First-principles data

Mg2Sn2As3P [C2], (110) surface, ending in half a plane of As over Mg, from the bulk band edges / r2SCAN+rVV10 / surface ionization energy 4.7 eV